Co3Ge (space group P6_3/mmc, #194) | r2SCAN (remark: the magnetic order is undecided) | net moment 4.4 μB/formula unit
La21Mo8C12Bi7 (space group Fm-3m) | r2SCAN | magnetic moment per formula unit 0.00 μB
Li4Fe3CoAs4 (space group P-42m) | r2SCAN | net moment per formula unit 0.97 μB
TiCr2Ge6 (space group C222, #21) | WC (remark: another spin order may be lower) | total spin moment 1.71 μB per formula unit
Ta8Os3B6 (space group Cmmm) | PBE | total spin moment per formula unit 0.00 μB
Sn3VS8 (space group Pmm2) | PBEsol (remark: another spin order may be lower) | magnetic moment 0.84 μB/formula unit
Cs2Pb2Si4O11 (space group Fmm2, #42) | r2SCAN | total magnetic moment per formula unit 0.00 μB
TaMnCo2 (space group Fm-3m) | PBEsol | net magnetic moment 5.78 μB per formula unit
NaInS2 (space group R-3m, #166) | HSE06 | total spin moment 0.00 μB/formula unit
Sr2NiPt4Ga3 (space group P-4m2, #115) | r2SCAN | total spin moment per formula unit 0.52 μB
NaYTe2 (space group R-3m, #166) | PBE | total magnetic moment 0.00 μB/formula unit
Cs2UO2(NO3)4 (space group P2_1/c, #14) | r2SCAN+rVV10 | total spin moment 0.00 μB per formula unit